First-principles data

Compound, Space group, Theory, E_above_hull [meV/atom], Energy of cohesion [eV per atom], Total DOS at the Fermi energy [per eV per atom], Band-structure Sommerfeld coefficient γ_band [mJ/(mol K²)], D_calc [g cm⁻³]
LaZr, #57, r2SCAN, 107, 4.70, 1.21, 5.68, 6.20